Q: What does DFT-PBE give for Al3Cu in Pm-3m (remark: doubtful: it includes the strain energy of another functional's geometry)?
A: The energy of mixing from Cu and Al in the Fm-3m structure is -42.08 meV/atom.